Calculated properties

Ir₄Nb₃Ge₄ (Immm, orthorhombic) / DFT-r2SCAN / unit cell volume (22 atoms): 350.6 Å³
Ge5SiN8 (F-43m) / DFT-PBEsol / unit cell volume: 542.0 Å³ / number of formula units Z: 4
InLaSi (P6₃/mmc, hexagonal) / DFT-r2SCAN / cell volume: 152.5 Å³ / number of formula units Z: 2
Zr3Co8Cu (R3m) / DFT-r2SCAN / volume of the unit cell (hexagonal axes): 481.3 Å³ / number of formula units Z: 3